First-principles data

| Formula | Symmetry | Functional | E(VB) − E(VB−1) [eV] |
|---|---|---|---|
| Na3H5Se4O16 | P-1 | r2SCAN meta-GGA | 0.00 |
| C7H7NO | No. 14 | r²SCAN+rVV10 | 0.00 |